Within r²SCAN+rVV10, Ni2PdGe (P4/mmm) is found to have a unit-cell volume (4 atoms) of 48.79 Å³.

Within MACE-MPA-0 (machine-learned potential), TiO<sub>2</sub> (titanium(IV) oxide) (P3<sub>1</sub>21, No. 152) is found to have a volume of the conventional unit cell (9 atoms) of 177.5 Å³.